First-principles data

* X1-Y2SiO5, Mg_Y center, site 4e at 0.03 0.13 0.23: r²SCAN with HSE06 band edges (remark: further charges may be stable) transition level above valence band (0/-1) 1.24 eV, transition level below conduction band (0/-1) 5.28 eV
* Ba2Au4Zn3Bi in P-4m2: r²SCAN electrons per atom (filled shells, Bi 6s) 1.9, band centre from the Fermi level (filled shells, Bi 6s) -11.09 eV, electrons per atom (filled shells, Bi 6p) 4.1, band centre from the Fermi level (filled shells, Bi 6p) -2.90 eV
* Ca2Ir2GaAl3 in Cm: r²SCAN plasma frequency 4.49 eV, rms Fermi velocity 5.95 ×10⁵ m/s, resistivity times mean free path 15.5 ×10⁻¹⁶ Ω m², lowest plasma frequency 2.26 eV, highest plasma frequency 5.29 eV, resistivity times mean free path along best axis 11.4 ×10⁻¹⁶ Ω m²
* CaZn in Pm-3m: LDA density of states within about 0.2 eV of the Fermi level 0.631 states/eV per atom, mean Fermi velocity 6.102 10⁵ m/s
* Ga11SiO18 in Cm: r²SCAN least plasma energy over polarisations 2.51 eV, ratio of the second-greatest to the greatest of the three principal plasma energies 0.97, share of sunlight that a flat surface absorbs 73 %, transmittance of daylight through a film 10 nm thick 98 %, plasmonic quality −ε1/ε2 at 633 nm 0.00, reflectance at 633 nm 2 %
* Sr3Te2Se in Immm, at 600 K: r²SCAN+rVV10 frequency below which heat is carried in 100 nm grains (50%) 58 cm-1, frequency below which heat is carried in 100 nm grains (90%) 102 cm-1
* Rb3Mn2H9 in R-3c: r²SCAN distance to the next valence band of its spin 0.00 eV
* ZnVO3 in Pnma: PBEsol+DMFT largest lasting moment of a d shell in the paramagnet 0.849 μB, largest instantaneous moment of a d shell 1.567 μB, mass enhancement of the quasiparticles 3.425